DFT results

the Zr$_{4}$C$_{3}$N(01$\bar{1}$8) surface (R$\bar{3}$m) was studied in r²SCAN, where its r²SCAN adsorption energy E$_{ads}$ of molecularly adsorbed H$_{2}$O equals -0.75 eV.